With DFT-r2SCAN, we obtain for 6R-CaSi2 (R-3m) a unit cell volume (hexagonal axes, Z = 6) of 393.7 Å³.

With PET-OMat-S (machine-learned potential), we obtain for MoBaPO6 (P-31c, No. 163) a unit cell volume of 254.8 Å³, a number of atoms in the cell of 18 and a volume per atom of 14.15 Å³.

Calculations on AuCu5Sn6 (C2/m) with DFT-PBEsol yield a unit cell volume of 457.3 Å³ and a number of atoms in the cell of 24.

Calculations on Ta$_3$Zn (Pmm2) with DFT-PBEsol yield a unit cell volume of 68.06 Å³, a number of atoms in the cell of 4 and a volume per atom of 17.02 Å³.

Calculations on BaNbB4 (P6/mmm) with DFT-r2SCAN yield a unit cell volume of 71.51 Å³ and a number of formula units Z of 1.

Calculations on antifluorite sodium sulfide with PET-OMAD-S (machine-learned potential) yield a unit cell volume of 275.5 Å³ and a number of formula units Z of 4.

With DFT-r2SCAN, we obtain for CsAu3Ga2 (Pnma) a unit cell volume of 550.1 Å³ and a number of atoms in the cell of 24.

Calculations on Ge3SiO8 (P2) with DFT-PBE yield a unit cell volume of 109.3 Å³ and a number of formula units Z of 1.

With SevenNet-l3i5 (machine-learned potential), we obtain for RuIr$_2$Ni$_3$Si$_3$ (Amm2) a unit cell volume (18 atoms) of 223.6 Å³ and a volume per atom of 12.42 Å³.

Calculations on Fe2Ni (P-3m1) with DFT-PBEsol yield a unit cell volume (3 atoms) of 32.93 Å³.

With DFT-HSE06, we obtain for WSn2 (I4/mcm) a unit cell volume (Z = 4) of 246.8 Å³ and a volume per atom of 20.57 Å³.

Calculations on Pb4SSeTe2 (I4/mmm, No. 139) with GFN1-xTB (tight binding) yield a unit cell volume of 879.3 Å³, a number of formula units Z of 4 and a volume per atom of 27.48 Å³.

With r2SCAN+rVV10, we obtain for TaP$_4$S$_4$Cl$_5$ (P-1) a unit cell volume of 703.9 Å³, a number of atoms in the cell of 28 and a volume per atom of 25.14 Å³.

With DFT-r2SCAN, we obtain for Y$_3$PdSn$_3$Ge$_2$ (P-62m) a unit cell volume of 206.8 Å³ and a number of atoms in the cell of 9.

Calculations on Sc$_2$AsPO$_8$ (I-4m2) with DFT-PBEsol yield a unit cell volume of 265.2 Å³ and a number of formula units Z of 2.

Calculations on Ba2SrWO6 (C2) with HSEsol yield a unit cell volume (20 atoms) of 401.2 Å³.

Calculations on AgScS$_2$ (P-3m1) with DFT-r2SCAN yield a unit cell volume (Z = 1) of 77.04 Å³ and a volume per atom of 19.26 Å³.

Calculations on Tl$_2$AlGaS$_4$ (I-42m) with SevenNet-l3i5 (machine-learned potential) yield a unit cell volume of 417.5 Å³, a number of formula units Z of 2 and a volume per atom of 26.09 Å³.

With DFT-r2SCAN, we obtain for La$_2$Co$_{14}$B (P4$_2$/mnm) a unit cell volume of 888.1 Å³ and a number of formula units Z of 4.

Calculations on CaMnAgGe$_2$ (F222) with DFT-r2SCAN yield a unit cell volume (20 atoms) of 396.4 Å³.

Calculations on Y$_3$Rh$_2$ZnIn$_3$ (P-62m) with DFT-r2SCAN yield a unit cell volume of 192.5 Å³ and a number of atoms in the cell of 9.

Calculations on ordered Ba$_{0.5}$Sr$_{0.5}$In$_2$O$_4$ (Pm) with DFT-PBEsol yield a unit cell volume of 212.3 Å³, a number of atoms in the cell of 14 and a volume per atom of 15.16 Å³.

Calculations on LuScCF$_2$ (C2/m) with rVV10 yield a unit cell volume (20 atoms) of 282.1 Å³.

With PET-OMat-S (machine-learned potential), we obtain for Cu$_4$GaTaO$_8$ (I-4m2) a unit cell volume of 340.0 Å³, a number of formula units Z of 2 and a volume per atom of 12.14 Å³.